HoPd2Si2 (#139); r2SCAN; imaginary part of the interband dielectric function at 3 eV: 7.5; imaginary part of the interband dielectric function at 5 eV: 7.1
Fe13Si3 (#221); r2SCAN; imaginary part of the interband dielectric function at 3 eV: 13; imaginary part of the interband dielectric function at 5 eV: 6.1
AgPt5Sc6 (#71); r2SCAN; imaginary part of the interband dielectric function at 3 eV: 3.7; imaginary part of the interband dielectric function at 5 eV: 17
AlPd5Sc6 (#65); r2SCAN; imaginary part of the interband dielectric function at 3 eV: 6.4; imaginary part of the interband dielectric function at 5 eV: 12
CuNiPd6 (#123); r2SCAN; imaginary part of the interband dielectric function at 0.5 eV: 111; imaginary part of the interband dielectric function at 0.75 eV: 63; imaginary part of the interband dielectric function at 1 eV: 43; imaginary part of the interband dielectric function at 1.25 eV: 32; imaginary part of the interband dielectric function at 1.5 eV: 28; imaginary part of the interband dielectric function at 2 eV: 18
Y3Zn (Immm); r2SCAN; imaginary part of the interband dielectric function at 0.5 eV: 59; imaginary part of the interband dielectric function at 0.75 eV: 47; imaginary part of the interband dielectric function at 1 eV: 32; imaginary part of the interband dielectric function at 1.25 eV: 19; imaginary part of the interband dielectric function at 1.5 eV: 16; imaginary part of the interband dielectric function at 2 eV: 16
Al2Pd3Y3 (#193); r2SCAN; imaginary part of the interband dielectric function at 0.5 eV: 76; imaginary part of the interband dielectric function at 0.75 eV: 44; imaginary part of the interband dielectric function at 1 eV: 37; imaginary part of the interband dielectric function at 1.25 eV: 24; imaginary part of the interband dielectric function at 1.5 eV: 20; imaginary part of the interband dielectric function at 2 eV: 17
Ba5S6Y (#12); r²SCAN+rVV10; imaginary part of the interband dielectric function at 0.5 eV: 4.9; imaginary part of the interband dielectric function at 0.75 eV: 0.96; imaginary part of the interband dielectric function at 1 eV: 0.41; imaginary part of the interband dielectric function at 1.25 eV: 0.22; imaginary part of the interband dielectric function at 1.5 eV: 0.12; imaginary part of the interband dielectric function at 2 eV: 0.07